First-principles data

compound	space group	case	expt.	functional	result
La4Si2O7S3	I41/amd	-	density 5.18 g/cm³ (tetragonal, single crystal, calculated from X-ray cell)	r2SCAN meta-GGA	shear modulus μ 49.4 GPa; Young's modulus 129 GPa; Poisson's ratio ν 0.31; calculated density 5.10 g/cm^3; bulk modulus under hydrostatic loading 113 GPa; universal anisotropy 0.37
Yb3AlO	#221	-	-	r2SCAN meta-GGA	shear modulus μ 52 GPa; Young's modulus 124 GPa
Fe2(HPO3)3 (ferric phosphite)	#176	-	-	r²SCAN+U	shear modulus μ 18.9 GPa; Young's modulus 45.9 GPa; Poisson's ratio ν 0.21; calculated density 2.81 g/cm^3; bulk modulus under hydrostatic loading 22.2 GPa; universal anisotropy 2.5
Ba3Sn2S7	#14	-	density 4.21 g/cm³ (monoclinic, calculated from lattice parameters, X-ray)	r²SCAN+rVV10	shear modulus μ 16.0 GPa; Young's modulus 41.5 GPa; Poisson's ratio ν 0.30; calculated density 4.20 g/cm^3; bulk modulus under hydrostatic loading 33.6 GPa; universal anisotropy 0.39
Hf2TiN2	#12	-	-	r2SCAN meta-GGA	shear modulus μ 133 GPa; Young's modulus 331 GPa
Rb2SnO2	#19	-	-	r2SCAN meta-GGA	shear modulus μ 14.4 GPa; Young's modulus 34.8 GPa; Poisson's ratio ν 0.20; calculated density 4.37 g/cm^3; bulk modulus under hydrostatic loading 19.5 GPa; universal anisotropy 0.37
defect chalcopyrite zinc gallium telluride	-	-	-	r2SCAN meta-GGA	shear modulus μ 22 GPa; Young's modulus 55 GPa
CaSn5Te6	#12	-	-	r²SCAN+rVV10	shear modulus μ 28.4 GPa; Young's modulus 70.6 GPa; Poisson's ratio ν 0.24; calculated density 6.06 g/cm^3; bulk modulus under hydrostatic loading 45.8 GPa; universal anisotropy 2.5
Ga2SiS	I-42d	-	-	r2SCAN meta-GGA	shear modulus μ 40.9 GPa; Young's modulus 102 GPa; Poisson's ratio ν 0.25; calculated density 3.85 g/cm^3; bulk modulus under hydrostatic loading 68.8 GPa; universal anisotropy 0.55
AlTi2Nb2N5	#139	-	-	r2SCAN meta-GGA	shear modulus μ 178 GPa; Young's modulus 446 GPa
KYMo2O8	Pbcn	-	density 4.1 g/cm³ (orthorhombic, directly measured)	r2SCAN meta-GGA	shear modulus μ 18.4 GPa; Young's modulus 46.8 GPa; Poisson's ratio ν 0.28; calculated density 4.00 g/cm^3; bulk modulus under hydrostatic loading 30.2 GPa; universal anisotropy 1.5
Sr2MnWO6	P21/c	-	-	r²SCAN+U	shear modulus μ 64 GPa; Young's modulus 166 GPa
La4Sb2PSe	#10	-	-	r²SCAN+rVV10	shear modulus μ 38.3 GPa; Young's modulus 96.4 GPa; Poisson's ratio ν 0.26; calculated density 6.05 g/cm^3; bulk modulus under hydrostatic loading 66.4 GPa; universal anisotropy 1.3
CrO(PO4)	#9	-	-	r²SCAN+U	shear modulus μ 39.9 GPa; Young's modulus 97.1 GPa; Poisson's ratio ν 0.22; calculated density 3.35 g/cm^3; bulk modulus under hydrostatic loading 39.7 GPa; universal anisotropy 3.4
Ba3Al2As4	Pnma	-	Ba3Al2As4 (orthorhombic): density 4.909 g/cm³ (200 K, from X-ray cell)	r²SCAN+rVV10	shear modulus μ 24.8 GPa; Young's modulus 62.4 GPa; Poisson's ratio ν 0.26; calculated density 4.88 g/cm^3; bulk modulus under hydrostatic loading 42.5 GPa; universal anisotropy 0.08
Y4Ni6Al23	C2/m	-	-	r2SCAN meta-GGA	shear modulus μ 69.9 GPa; Young's modulus 172 GPa; Poisson's ratio ν 0.23; calculated density 4.12 g/cm^3; bulk modulus under hydrostatic loading 106 GPa; universal anisotropy 0.35
AlWO4	#11	-	-	r²SCAN+U	shear modulus μ 65 GPa; Young's modulus 167 GPa
Pd2PtCu	#65	-	-	r2SCAN meta-GGA	shear modulus μ 69.8 GPa; Young's modulus 188 GPa; Poisson's ratio ν 0.35; calculated density 13.7 g/cm^3; bulk modulus under hydrostatic loading 203 GPa; universal anisotropy 0.75
Y3Sb2Te	#164	-	-	r²SCAN+rVV10	shear modulus μ 40.3 GPa; Young's modulus 100 GPa; Poisson's ratio ν 0.24; calculated density 6.00 g/cm^3; bulk modulus under hydrostatic loading 65.5 GPa; universal anisotropy 1.2
BaIn3Ga	#63	-	-	r2SCAN meta-GGA	shear modulus μ 24.0 GPa; Young's modulus 60.8 GPa; Poisson's ratio ν 0.27; calculated density 6.52 g/cm^3; bulk modulus under hydrostatic loading 43.1 GPa; universal anisotropy 0.17
B11 ZrAg	-	-	-	r2SCAN meta-GGA	shear modulus μ 50.6 GPa; Young's modulus 132 GPa; Poisson's ratio ν 0.31; calculated density 8.26 g/cm^3; bulk modulus under hydrostatic loading 115 GPa; universal anisotropy 0.85
SrCaInN	#63	-	-	r2SCAN meta-GGA	shear modulus μ 28.7 GPa; Young's modulus 70.3 GPa; Poisson's ratio ν 0.23; calculated density 4.37 g/cm^3; bulk modulus under hydrostatic loading 41.1 GPa; universal anisotropy 0.58
Nb5ZnGa3	#193	spin-unpolarized	-	r²SCAN+rVV10	shear modulus μ 89.2 GPa; Young's modulus 229 GPa
LaY3Mn4Si4	#99	-	-	r2SCAN meta-GGA	shear modulus μ 58.3 GPa; Young's modulus 140 GPa; Poisson's ratio ν 0.20; calculated density 5.09 g/cm^3; bulk modulus under hydrostatic loading 78.7 GPa; universal anisotropy 0.22